{"compound": "CsYZnTe₃", "space_group": "Cmcm", "method": "r2SCAN+rVV10", "⟨ħω_LO⟩ [meV]": 19, "ε_static (polaron model input)": 11.2}